- Y2AlGe2 in P4/mbm, spin-orbit: if heavy: phonons alone in r2SCAN, at 300 K resistivity due to phonon scattering at 300 K, calculated with the r2SCAN functional and any correction for spin-orbit interaction 56.49 micro-ohm cm, r2SCAN electron mean free path at 300 K, including any spin-orbit correction 4.9 nm